With r2SCAN, we obtain for Cu4Sr3Si2 (No. 12) an energy above hull of 45 meV/atom, a cohesive energy of 3.63 eV/atom, a states at Fermi level of 0.39 per eV per atom, an unenhanced Sommerfeld coefficient of 8.19 mJ/(mol K²) and a density of 5.02 g/cm³.
Calculations on IrRhMg6Sr2 (No. 225) with r2SCAN yield an energy above hull of 36 meV/atom, a cohesive energy of 2.90 eV/atom, a states at Fermi level of 0.46 per eV per atom, an unenhanced Sommerfeld coefficient of 10.8 mJ/(mol K²), a density of 3.97 g/cm³ and a formation energy with spin-orbit coupling of -0.250 eV/atom.
With r2SCAN, we obtain for Pt2NiZr (No. 123) an energy above hull of 24 meV/atom, a cohesive energy of 6.34 eV/atom, a states at Fermi level of 0.18 per eV per atom, an unenhanced Sommerfeld coefficient of 1.72 mJ/(mol K²), a density of 14.72 g/cm³ and a formation energy with spin-orbit coupling of -0.894 eV/atom.
Calculations on YScPd2 (P4/mmm) with r2SCAN yield an energy above hull of 48 meV/atom, a cohesive energy of 4.95 eV/atom, a states at Fermi level of 0.61 per eV per atom, an unenhanced Sommerfeld coefficient of 5.76 mJ/(mol K²) and a density of 7.32 g/cm³.
With r2SCAN, we obtain for SmNiSb2 (P4/nmm) (remark: 4f levels left out) an energy above hull of 48 meV/atom, a states at Fermi level of 0.57 per eV per atom, an unenhanced Sommerfeld coefficient of 5.32 mJ/(mol K²), a density of 8.18 g/cm³ and a formation energy with spin-orbit coupling of -0.796 eV/atom.
With r2SCAN, we obtain for ordered MgTa0.5Nb0.5N2 (No. 10) an energy above hull of 105 meV/atom, a cohesive energy of 5.87 eV/atom, a states at Fermi level of 0.28 per eV per atom, an unenhanced Sommerfeld coefficient of 2.64 mJ/(mol K²), a density of 7.55 g/cm³ and a formation energy with spin-orbit coupling of -1.248 eV/atom.
Calculations on quadruple perovskite SrCu3Fe4O12 (Im-3) with r2SCAN yield an energy above hull of 11 meV/atom, a cohesive energy of 4.76 eV/atom, a states at Fermi level of 0.14 per eV per atom, an unenhanced Sommerfeld coefficient of 6.6 mJ/(mol K²) and a density of 5.97 g/cm³.
Calculations on ZnAg5 (No. 155) with r2SCAN yield an energy above hull of 15 meV/atom, a cohesive energy of 2.64 eV/atom, a states at Fermi level of 0.27 per eV per atom, an unenhanced Sommerfeld coefficient of 3.78 mJ/(mol K²) and a density of 9.99 g/cm³.